First-principles data

- trigonal Cl6CrCsSr (P312): r2SCAN+U+rVV10 magnetic moment per formula unit 3.00 μB
- C14 Laves phase Cu3Mg2Si: r2SCAN magnetic moment per formula unit 0.00 μB